We ran r²SCAN on T′-phase Nd2CuO4 and found that its unit cell volume (Z = 2) is 191.1 Å³ and its volume per atom is 13.65 Å³. When Ba2Ca3O5 (P3, No. 143) is calculated with r²SCAN, the unit cell volume is 1208 Å³, the number of formula units Z is 7 and the volume per atom is 17.26 Å³.